First-principles data

[r²SCAN + SOC] Ba₂Ag₂HfSe₅ (C2/m) (remark: The undoped crystal's own electrons and holes change the coefficient by 10 μV/K or more up to 10¹⁸ per cm³ at 600 K and up to 10¹⁹ at 900 K, and the second set's often at heavier doping and lower temperature too. Those values, of which some even have their sign reversed, hang on the gap, and on giving electrons and holes the same relaxation time. r2SCAN usually makes a gap too narrow. HSE06 gives these bands a gap of 0.85 eV): undoped electrical conductivity over relaxation time at 300 K = 0.00031 ×10¹⁸ per Ω m s, undoped electrical conductivity over relaxation time at 600 K = 0.058 ×10¹⁸ per Ω m s, undoped electrical conductivity over relaxation time at 900 K = 0.42 ×10¹⁸ per Ω m s
[r²SCAN] MgPtAg₂ (P4/mmm): Bader volume averaged over Mg sites = 5.6 Å3, Bader volume averaged over Pt sites = 23.6 Å3, Bader volume averaged over Ag sites = 18.1 Å3
[SevenNet-0 (machine-learned potential)] In6P4SbAs (Cm): softest optical mode frequency at q = 0 (negative if unstable) = 40.62 cm-1
[HSE] ordered Mg₀.₂Zn₀.₈Te (P3m1): volume per atom = 30.0 A^3/atom
[r²SCAN] Th₂SbTe (R3̄m): ΔEf = -1.14 eV/atom
[GAM] CaPdSn4 (Cmcm): density of states within about 0.4 eV of the Fermi energy = 0.478 states/eV per atom
[r²SCAN] NbVPt₂ (P4/mmm): calculated VBM–CBM gap = 0.00 eV
[r²SCAN] Zr₂Cr₃Ru (Cmcm): volume per atom = 16.3 A^3/atom
[HSE] BaPbTi₂O₆ (I4mm): calculated VBM–CBM gap = 3.24 eV
[r²SCAN+rVV10 with HSE06 band edges] GaAlTe₃ (Cc), native Te interstitial (Teᵢ): ε(+2/+1) − Ev = 0.10 eV, Ec − ε(+2/+1) = 1.30 eV, ε(+1/0) − Ev = 0.33 eV, Ec − ε(+1/0) = 1.07 eV
[r²SCAN] WMo (Cmmm): bulk elastic modulus = 297 GPa
[r²SCAN] Zr₂Ta₃Si₄ (P2₁/c): ε2^inter(0.5 eV) = 67, ε2^inter(0.75 eV) = 49, ε2^inter(1 eV) = 39, ε2^inter(1.25 eV) = 32, ε2^inter(1.5 eV) = 26, ε2^inter(2 eV) = 19
[r²SCAN+rVV10 with HSE06 band edges] ordered In₀.₅Al₀.₅As (R3m), H interstitial (Hᵢ), growth conditions most conducive to defect formation: E_form (EF at midgap) = 1.81 eV
[HSE06 + SOC] Al0.9375Ga0.0625Sb/InAs on Al0.9375Ga0.0625Sb(001): electron barrier from Al₀.₉₃₇₅Ga₀.₀₆₂₅Sb into InAs = -1.457 eV, hole barrier from Al₀.₉₃₇₅Ga₀.₀₆₂₅Sb into InAs = 0.136 eV, calculated energy gap of Al₀.₉₃₇₅Ga₀.₀₆₂₅Sb = 1.503 eV, calculated energy gap of InAs = 0.182 eV
[r²SCAN+U] NaLiCe2Br8 (P2/m): convex hull distance ΔE_hull = 50 meV atom⁻¹, crystal density = 3.90 g cm⁻³
[PET-MAD-S 1.6 (machine-learned potential)] ordered RuGe₀.₅Si₀.₅ (P2₁): volume per atom = 13.8 A^3/atom